Simulation summary

According to DFT-r2SCAN, RuTiBaO₆ (P3̄1c) has a unit cell volume of 265.5 Å³ and a number of atoms in the cell of 18.